Computed values

According to HSE06, CuAuGa2Te4 [Pc, no. 7] has a formation energy from the elements of -0.37 eV atom⁻¹. According to MACE-MPA-0 (machine-learned potential), CaGeAs2 [I-42d, no. 122] has a formation energy from the elements of -0.48 eV atom⁻¹. According to r2SCAN+U, Li6CoCl8 [Fm-3m] has a formation energy from the elements of -1.86 eV atom⁻¹. According to HSE06, inverse spinel NiFe2O4 [Imma, no. 74] has a formation energy from the elements of -1.72 eV atom⁻¹. As measured, NiFe2O4 (Fd-3m) has a formation enthalpy of -1081.1 kJ/mol. According to PBEsol, Ti3SnC [Pm-3m, no. 221] has a formation energy from the elements of -0.67 eV atom⁻¹. At the r2SCAN level, Sc2CuGe2 [P4/mbm] shows a formation energy from the elements of -0.69 eV atom⁻¹. According to PBEsol, Cu3ZnAl2 [Immm] has a formation energy from the elements of -0.17 eV atom⁻¹. At the PBEsol level, ordered In0.6Al0.4P [R3m, no. 160] shows a formation energy from the elements of -0.32 eV atom⁻¹.